Calculations on monoclinic AgScF₄ (P2₁/c) with r²SCAN shifted to the HSE06 gap yield an onset of direct absorption at 1 per μm of 5.22 eV, a calculated onset above band gap of 0.97 eV, an onset of direct absorption at 10 per μm of 5.95 eV, a direct absorption at 589 nm of 0.00 per μm and an efficiency of an ideal solar cell 0.5 μm thick by direct absorption of 0.0 %.